Calculated properties

- CoPt2Zn [I4/mmm]: r2SCAN meta-GGA cell volume per atom 13.8 Å³/atom
- CHf₂Sn MAX phase [P6₃/mmc]: PW91 cell volume per atom 17.6 Å³/atom